## hexagonal Mg₃Pd₂AuIn₃ (P6̄2m, #189)
r2SCAN results
absorption cross section per unit volume of a small sphere in water from 400 to 700 nm: 15 μm²/μm³
absorption cross section per unit volume of a small sphere in water from 700 to 1350 nm: 3.6 μm²/μm³